{"compound": "pyrite-type MnSe2", "method": "HSE06", "volume of the unit cell (12 atoms) [Å³]": 268.6}
{"compound": "InNiCa2", "space_group": "P4/mmm, #123", "method": "SG4", "volume of the unit cell [Å³]": 93.01, "number of formula units Z": 1, "volume per atom [Å³]": 23.25}
{"compound": "Mo8Hg3Se16", "space_group": "P-3m1, #164", "method": "r2SCAN+rVV10", "unit-cell volume [Å³]": 602.9, "number of atoms in the cell": 27}
{"compound": "CoNbB", "space_group": "P-62m, #189", "method": "r2SCAN", "cell volume V [Å³]": 98.91, "number of formula units Z": 3}
{"compound": "InAgCuCa", "space_group": "F-43m, #216", "method": "r2SCAN", "volume of the conventional unit cell [Å³]": 319.5, "number of formula units Z": 4}
{"compound": "AgCaGe2", "space_group": "P21/m, #11", "method": "r2SCAN", "unit cell volume [Å³]": 169.8, "number of atoms in the cell": 8}
{"compound": "Ti4C2AsP", "space_group": "P-6m2, #187", "method": "PET-OMat-S (machine-learned potential)", "unit cell volume (8 atoms) [Å³]": 103.9, "volume per atom [Å³]": 12.98}
{"compound": "Sn3Si2", "space_group": "R3m, #160", "method": "optB88-vdW", "cell volume V (hexagonal axes) [Å³]": 890.0, "number of atoms in the cell": 30}
{"compound": "AsScSeTe2", "space_group": "R3m", "method": "r2SCAN+rVV10", "conventional cell volume (hexagonal axes) [Å³]": 398.2, "number of atoms in the cell": 15}
{"compound": "1T-TiSe2", "method": "optB86b-vdW", "unit-cell volume [Å³]": 64.44, "number of formula units Z": 1}
{"compound": "Ni2PdPtFe6", "space_group": "P4mm, #99", "method": "r2SCAN", "unit cell volume (Z = 1) [Å³]": 124.8}
{"compound": "cubic ZrBaO3", "space_group": "Pm-3m, #221", "method": "rigid-ion Morse (force field)", "cell volume V [Å³]": 73.89, "number of atoms in the cell": 5}
{"compound": "ZrHf4SSe9", "space_group": "P3m1, #156", "method": "r2SCAN+D3(BJ)-ATM", "unit cell volume [Å³]": 378.5, "number of atoms in the cell": 15, "volume per atom [Å³]": 25.23}
{"compound": "TiNbSnSrO6", "space_group": "F-43m, #216", "method": "PET-OMAD-S (machine-learned potential)", "volume of the unit cell [Å³]": 497.1, "number of formula units Z": 4, "volume per atom [Å³]": 12.43}
{"compound": "ZnMg3S4", "space_group": "R-3m, #166", "method": "optPBE-vdW", "conventional cell volume (hexagonal axes) [Å³]": 423.8, "number of formula units Z": 3}
{"compound": "BaEu4Y", "space_group": "P4/mmm", "method": "PBEsol", "unit cell volume [Å³]": 233.2, "number of atoms in the cell": 6}